| Compound | Symmetry | Method | Result |
|---|---|---|---|
| tetragonal AgCaO4Sb | I-4 | DFT (PBEsol) | unit-cell volume (14 atoms) 269.1 Å³ |
| PbMg5Te2Se4 | Cm | r2SCAN meta-GGA | volume of the conventional unit cell (24 atoms) 718.3 Å³ |
| SiO2 | Pnma | r2SCAN meta-GGA | unit cell volume 138.7 Å³; number of formula units Z 4 |
| LiMg4BiSb2 | R-3m | r2SCAN meta-GGA | volume of the unit cell (hexagonal axes, 48 atoms) 1250 Å³ |
| tetragonal BaF6Rb2Zn | P4/mmm | PET-MAD-S 1.6+D3(BJ) (machine-learned potential) | unit cell volume 199.6 Å³; number of formula units Z 1 |
| V2Cu3Ga8 | I-43d | r2SCAN meta-GGA | cell volume (Z = 8) 1601 Å³ |
| triclinic C11H20N2O4 | P-1 | r2SCAN+rVV10 | unit cell volume 539.5 Å³; number of atoms in the cell 74 |
| cubic Pd2PrSn | Fm-3m | r2SCAN meta-GGA | volume of the conventional unit cell 332.3 Å³; number of atoms in the cell 16; volume per atom 20.77 Å³ |